r²SCAN gives Nb2HfO6 (space group C2/c) a conventional cell volume (Z = 4) of 432.9 Å³. GGA-PBEsol predicts that Mn3HgSeSTe2 (space group P3m1) has a volume of the conventional unit cell (8 atoms) of 217.9 Å³.